Formula, Symmetry, Method, Result
orthorhombic ScVIr5SnB2, "Pmc21, orthorhombic", r2SCAN, unit cell volume 275.8 Å³; number of formula units Z 2
MgSnN2, P3m1, MACE-MPA-0 (machine-learned potential), conventional cell volume 58.01 Å³; number of atoms in the cell 4
Ga8SbAs7, P-42m, r²SCAN+rVV10, cell volume 371.2 Å³; number of formula units Z 1
LiAcPd2Ge2, P-3m1, r2SCAN, cell volume V (6 atoms) 117.8 Å³
Cu2CdHfO4, P-3m1, r2SCAN, unit cell volume (8 atoms) 112.3 Å³; volume per atom 14.04 Å³
TiTe2, P63mc, r²SCAN+rVV10, unit cell volume (6 atoms) 167.9 Å³
monoclinic SnPt2S2Te4, "C2/m, monoclinic", rVV10, volume of the conventional unit cell 462.1 Å³; number of formula units Z 2; volume per atom 25.67 Å³
monoclinic InScO3, "C2/m, monoclinic", PET-OMat-S (machine-learned potential), unit cell volume 261.1 Å³; number of formula units Z 4
orthorhombic BaPd4CuPb3, "Cmcm, orthorhombic", r2SCAN, cell volume (36 atoms) 817.6 Å³
monoclinic NbCu, "P2/m, monoclinic", HSE06, cell volume V (Z = 3) 89.28 Å³
tetragonal Tl2Ba2CuO6, -, PET-MAD-S 1.6 (machine-learned potential), unit-cell volume 350.8 Å³; number of formula units Z 2
bcc Fe, -, r2SCAN, volume of the conventional unit cell 23.54 Å³; number of atoms in the cell 2
Zr2Co4AlSn, P4/mmm, PBE, cell volume 118.2 Å³; number of formula units Z 1; volume per atom 14.78 Å³
Ga3NAs2, Imm2, HSE06, unit cell volume 220.4 Å³; number of atoms in the cell 12
K2Nd(NO3)5·2H2O, Fdd2, r2SCAN, unit cell volume (Z = 8) 2914 Å³; volume per atom 12.56 Å³
monoclinic BiScS2, "C2/c, monoclinic", r²SCAN+rVV10, cell volume (16 atoms) 390.4 Å³; volume per atom 24.40 Å³
tetragonal Sr2MnGe2OS6, "P-421m, tetragonal", r2SCAN, unit cell volume (24 atoms) 565.9 Å³
cubic LiLuPt2, "Fm-3m, cubic", r2SCAN, unit cell volume 271.4 Å³; number of atoms in the cell 16
Sc3SiO, Pm-3m, PBEsol, unit cell volume (Z = 1) 77.72 Å³
monoclinic MgPd2Ag, "C2/m, monoclinic", HSE06, volume of the conventional unit cell 128.0 Å³; number of formula units Z 2
rock-salt ThC, "Fm-3m, cubic", RPBE, unit cell volume 155.5 Å³; number of formula units Z 4; volume per atom 19.44 Å³
KLaZrNbO6, F-43m, PET-OMAD-S (machine-learned potential), cell volume V 541.3 Å³; number of atoms in the cell 40; volume per atom 13.53 Å³
rhombohedral Sr3La4Cu7O21, "R3, rhombohedral", r2SCAN, unit-cell volume (hexagonal axes) 2367 Å³; number of atoms in the cell 210
orthorhombic Zr3Rh5, "Cmcm, orthorhombic", r2SCAN, cell volume V 526.4 Å³; number of atoms in the cell 32
rhombohedral KRhSe2, "R-3m, rhombohedral", PBEsol, volume of the unit cell (hexagonal axes) 267.6 Å³; number of formula units Z 3
rhombohedral SbI3, "R3c, rhombohedral", r²SCAN+rVV10, cell volume V (hexagonal axes) 1014 Å³; number of atoms in the cell 24
rhombohedral NiPd2Sn4, "R-3m, rhombohedral", r2SCAN, "conventional cell volume (hexagonal axes, 21 atoms) 424.6 Å³"
Ba2CaHfZr2O9, Amm2, PBEsol, cell volume 428.7 Å³; number of atoms in the cell 30
TiMoP2, Imm2, SevenNet-l3i5 (machine-learned potential), unit cell volume 118.9 Å³; number of formula units Z 2
trigonal BaMg2PAs, "P3m1, trigonal", HSE06, volume of the unit cell (5 atoms) 129.4 Å³
SrCl2, I41/amd, PBE+D3(BJ), unit-cell volume 444.4 Å³; number of atoms in the cell 12
Pt8Ag, P-31m, r2SCAN, unit cell volume 139.0 Å³; number of atoms in the cell 9